Calculated properties

Compound & Space group & Functional & Cell volume V [Å³] & Number of formula units Z \\
\hline
Sr2HfTiO6 & C2/m & r²SCAN & 255.6 & 2 \\